1. Fr3NpCl6 (C2/m): r²SCAN+U nearest neighbours (Np–Cl) 2.75 Å, nearest neighbours (Fr–Cl) 3.44 Å
2. Mn4AlF15 (C2/c): r²SCAN+U magnetic moment 0.80 μB per atom
3. La2NiIr4Ge3 (P-4m2), 193Ir Mössbauer spectrum: DFT (r2SCAN) mean isomer shift against Ir metal 0.23 mm/s
4. NbVNi2 (Imma): DFT (PBEsol) bulk modulus 213 GPa